Computed values

| Compound | Symmetry | Theory | Result |
|---|---|---|---|
| NiFeO(AsO$_{4}$) | C2/c, no. 15 | r2SCAN+U | largest altermagnetic splitting 0.45 eV; mean altermagnetic splitting 0.101 eV; lead of the best altermagnetic order over the best other 11.7 meV per magnetic atom |
| ScCrN2 | Fmmm | r2SCAN+rVV10 | largest altermagnetic splitting 0.29 eV; mean altermagnetic splitting 0.056 eV; lead of the best altermagnetic order over the best other 9.1 meV per magnetic atom |
| Fe$_{2}$SiO$_{4}$F | C2/c, no. 15 | r2SCAN+U | largest altermagnetic splitting 0.72 eV; mean altermagnetic splitting 0.260 eV; lead of the best altermagnetic order over the best other 17.1 meV per magnetic atom |
| Fe3SbAs2O12 | I41md | r2SCAN+U | largest altermagnetic splitting 0.46 eV; mean altermagnetic splitting 0.122 eV |
| copper nickel fluoride (CuNiF$_{4}$) | I4$_{1}$md, no. 109 | r2SCAN+U | largest altermagnetic splitting 0.22 eV; mean altermagnetic splitting 0.045 eV; lead of the best altermagnetic order over the best other 8.5 meV per magnetic atom |
| barium iron oxide (Ba$_{3}$Fe$_{3}$O$_{7}$) | C2/c, no. 15 | r²SCAN | largest altermagnetic splitting 0.22 eV; mean altermagnetic splitting 0.043 eV; lead of the best altermagnetic order over the best other 33.1 meV per magnetic atom |
| potassium chromium chloride (KCrCl$_{3}$) | Cc, no. 9 | r2SCAN+U+rVV10 | largest altermagnetic splitting 0.17 eV; mean altermagnetic splitting 0.061 eV; lead of the best altermagnetic order over the best other 14.7 meV per magnetic atom |
| nickel manganese fluoride (Ni$_{2}$MnF$_{6}$) | P4$_{2}$/mnm, no. 136 | r2SCAN+U | largest altermagnetic splitting 0.15 eV; mean altermagnetic splitting 0.055 eV; lead of the best altermagnetic order over the best other 7.1 meV per magnetic atom |